According to GFN1-xTB (tight binding), tetragonal Sn2Si (I41/amd) has a mixing energy relative to Sn and Si in the I41/amd structure of -141.1 meV atom⁻¹. According to vdW-DF-cx, tetragonal Sn3Si5 (I-42m) (remark: doubtful: the cell and its end members may not have kept one structure) has a mixing energy relative to Sn and Si in the I41/amd structure of 173.8 meV atom⁻¹.